DFT results

Calculations on Ti2MnFe3 (P6_3/mmc, no. 194) with r²SCAN yield a plasma frequency of 2.54 eV, a rms Fermi velocity of 2.63 ×10⁵ m/s, a resistivity times mean free path of 23.0 ×10⁻¹⁶ Ω m², a lowest plasma frequency of 2.52 eV, a highest plasma frequency of 2.59 eV and a resistivity times mean free path along best axis of 20.5 ×10⁻¹⁶ Ω m².
With r²SCAN, we obtain for Sm2Ir3Ge5 (Ibam) a plasma frequency of 2.48 eV, a rms Fermi velocity of 3.61 ×10⁵ m/s, a resistivity times mean free path of 32.1 ×10⁻¹⁶ Ω m², a lowest plasma frequency of 2.37 eV, a highest plasma frequency of 2.60 eV and a resistivity times mean free path along best axis of 30.0 ×10⁻¹⁶ Ω m².